Simulation summary

FeTe2 [P6_3/mmc, no. 194] by rev-vdW-DF2 -> volume of the conventional unit cell (6 atoms) 141.4 Å³